Computed values

formula; symmetry; functional; result
Cs4CaF6; R-3c; r2SCAN meta-GGA; "conventional cell volume (hexagonal axes) 1563 Å³; number of atoms in the cell 66"
MgZn2SSe2; Cmc21; PET-OMat-S+D3(BJ) (machine-learned potential); "conventional cell volume 541.7 Å³; number of atoms in the cell 24; volume per atom 22.57 Å³"